Computed values

crystal, symmetry, case, theory, result
C12H24Ca2N6NiO24, P-1, -, HSE06, calculated minimum vertical gap between the valence and conduction bands 3.84 eV
Ga2O2NCl5, P-1, (302) slab, r²SCAN+rVV10, γ_surf 0.11 J/m²
La2S3, P2_1/m, -, r²SCAN+rVV10, conduction-band effective mass 0.87 m_0
CaZn9Al2, I41/amd, -, r²SCAN, Zn 3d orbital occupancy per atom 10; barycentre of the filled part of the Zn 3d band referenced to the Fermi energy -8.02 eV; Al 3p orbital occupancy per atom 3.6; barycentre of the filled part of the Al 3p band referenced to the Fermi energy -3.97 eV
C16H14N4O4, P-1, -, r²SCAN+rVV10, heat of formation -0.12 eV atom⁻¹
ScMg3Cu8, R3m, -, r²SCAN, interband imaginary permittivity ε″ at 0.5 eV 126; interband imaginary permittivity ε″ at 0.75 eV 50; interband imaginary permittivity ε″ at 1 eV 38; interband imaginary permittivity ε″ at 1.25 eV 26; interband imaginary permittivity ε″ at 1.5 eV 16; interband imaginary permittivity ε″ at 2 eV 13
Mn2Co5SiB2, P4/mbm, -, r²SCAN+SOC, spin contribution to the magnetization 1.14 T
YNi2Pt3, P6/mmm, -, r²SCAN, ρλ product along the least favorable axis 11.7 ×10⁻¹⁶ Ω m²